Calculated properties

compound; space group; theory; shear modulus [GPa]; Young's modulus [GPa]; Poisson ratio; density [g/cm³]; hydrostatic bulk modulus [GPa]; universal anisotropy index
orthorhombic lanthanum platinum germanide LaPt2Ge; Cmcm, #63; DFT (r2SCAN); 15.6; 44.9; 0.44; 12.1; 123; 11
orthorhombic Sr3Ga2Sn2 intermetallic; Immm, #71; DFT (r2SCAN); 29.0; 70.0; 0.21; 4.90; 39.7; 0.21